{"formula": "tetragonal Rb2MgCl4", "sg": "I4/mmm, no. 139", "xc": "r²SCAN+rVV10", "calculated density [g cm⁻³]": 2.84, "E_compound − E_competing phases [meV/atom]": -3, "atomization energy per atom [eV/atom]": 3.56}
{"formula": "cubic ordered HgSe0.25S0.75", "sg": "P-43m, no. 215", "xc": "DFT (PBEsol)", "calculated density [g cm⁻³]": 7.694, "avg. NN distance r_NN [Å]": 2.568, "length of lattice vector a [Å]": 5.953, "mean nearest-neighbour (NN) distance of sulfur for a coordination number of 4 [Å]": 2.557, "mean nearest-neighbour (NN) distance of selenium for a coordination number of 4 [Å]": 2.641}
{"formula": "hexagonal Cs3HfTe3I", "sg": "P6_3, no. 173", "xc": "r²SCAN+rVV10", "calculated density [g cm⁻³]": 5.07, "E_compound − E_competing phases [meV/atom]": 20, "atomization energy per atom [eV/atom]": 3.60}
{"formula": "CsVO2", "sg": "I-42d", "xc": "r²SCAN+rVV10", "calculated density [g cm⁻³]": 4.93, "E_compound − E_competing phases [meV/atom]": 121, "atomization energy per atom [eV/atom]": 5.10, "electronic DOS g(E_F) [per eV per atom]": 0.06}